formula & symmetry & functional & result \\
\hline
tetragonal SnHfSr2O6 & I4/m & MACE-MPA-0 (machine-learned potential) & volume of the unit cell (Z = 2) 275.3 Å³ \\
orthorhombic Mo3W & Cmmm & GAM & volume of the unit cell 126.3 Å³; number of formula units Z 2 \\
orthorhombic BaCl2O6 & Fdd2 & HSE06 & unit cell volume 1248 Å³; number of atoms in the cell 72; volume per atom 17.33 Å³ \\
YInN2 & I41/amd & PET-MAD-S 1.6 (machine-learned potential) & cell volume V 218.1 Å³; number of atoms in the cell 16 \\
Tl2Ge2S5 & C2/c & r²SCAN+rVV10 & conventional cell volume 1873 Å³; number of atoms in the cell 72 \\
rhombohedral AlInScYO6 & R3 & LDA & cell volume V (hexagonal axes) 342.5 Å³; number of atoms in the cell 30 \\
tetragonal VPbNO2 & P4/mmm & r2SCAN & volume of the conventional unit cell (5 atoms) 57.89 Å³; volume per atom 11.58 Å³ \\
orthorhombic AlGa2ScN4 & Amm2 & WC & cell volume 193.6 Å³; number of atoms in the cell 16 \\
trigonal Hg2Cd2SeTe3 & P3m1 & BEEF-vdW & volume of the unit cell 290.1 Å³; number of formula units Z 1; volume per atom 36.26 Å³ \\
rhombohedral AlIn4N2As3 & R3m & HSE06 & volume of the conventional unit cell (hexagonal axes) 650.0 Å³; number of atoms in the cell 30 \\
C6H15BrN3NaO3 & P31c & r²SCAN+rVV10 & unit-cell volume 482.0 Å³; number of atoms in the cell 58; volume per atom 8.310 Å³ \\
monoclinic Fe7Zr2 & C2/m & r2SCAN & unit-cell volume (18 atoms) 252.0 Å³; volume per atom 14.00 Å³ \\
monoclinic SnGe2S6 & C2/c & AM05 & volume of the unit cell (Z = 4) 928.5 Å³ \\
trigonal CdCa2O3 & P-3m1 & r2SCAN & conventional cell volume (6 atoms) 80.85 Å³ \\
triclinic Hg2BaLiF8 & P-1 & r2SCAN & volume of the conventional unit cell 186.7 Å³; number of formula units Z 1; volume per atom 15.56 Å³ \\
triclinic AlWS3O & P-1 & AM05 & cell volume V (Z = 2) 207.7 Å³ \\